r²SCAN predicts that CsNi<sub>2</sub>S<sub>3</sub> in P-3m1, No. 164 has a bulk/shear modulus ratio of 1.90, a P-wave velocity V<sub>P</sub> of 3.77 km s⁻¹, a transverse sound velocity of 2.10 km s⁻¹, an average acoustic velocity of 2.33 km s⁻¹, a Debye temperature of 244 K and a minimum lattice thermal conductivity κ<sub>min</sub> of 0.55 W/m·K.
r²SCAN predicts that HfZr<sub>2</sub>Au<sub>4</sub>Sn<sub>4</sub> in I-42m, No. 121 has a bulk/shear modulus ratio of 2.45, a P-wave velocity V<sub>P</sub> of 3.98 km s⁻¹, a transverse sound velocity of 2.04 km s⁻¹, an average acoustic velocity of 2.29 km s⁻¹, a Debye temperature of 236 K and a minimum lattice thermal conductivity κ<sub>min</sub> of 0.54 W/m·K.
r²SCAN gives scandium trihydroxide in R-3, No. 148 a bulk/shear modulus ratio of 1.49, a P-wave velocity V<sub>P</sub> of 7.45 km s⁻¹, a transverse sound velocity of 4.43 km s⁻¹, an average acoustic velocity of 4.91 km s⁻¹, a Debye temperature of 711 K and a minimum lattice thermal conductivity κ<sub>min</sub> of 2.2 W/m·K.
r²SCAN predicts that tricalcium orthophosphate in R-3m, No. 166 has a bulk/shear modulus ratio of 2.30, a P-wave velocity V<sub>P</sub> of 7.17 km s⁻¹, a transverse sound velocity of 3.76 km s⁻¹, an average acoustic velocity of 4.21 km s⁻¹, a Debye temperature of 557 K and a minimum lattice thermal conductivity κ<sub>min</sub> of 1.6 W/m·K.
r²SCAN gives ScNiAlN in P4/nmm (remark: metallic, and in good metals electrons carry most of the heat) a bulk/shear modulus ratio of 2.53, a P-wave velocity V<sub>P</sub> of 7.05 km s⁻¹, a transverse sound velocity of 3.59 km s⁻¹, an average acoustic velocity of 4.02 km s⁻¹, a Debye temperature of 512 K and a minimum lattice thermal conductivity κ<sub>min</sub> of 1.4 W/m·K.
r²SCAN gives YCuAl4Ge2 in R-3m (remark: metallic, and in good metals electrons carry most of the heat) a bulk/shear modulus ratio of 1.42, a P-wave velocity V<sub>P</sub> of 6.23 km s⁻¹, a transverse sound velocity of 3.75 km s⁻¹, an average acoustic velocity of 4.15 km s⁻¹, a Debye temperature of 465 K and a minimum lattice thermal conductivity κ<sub>min</sub> of 1.1 W/m·K.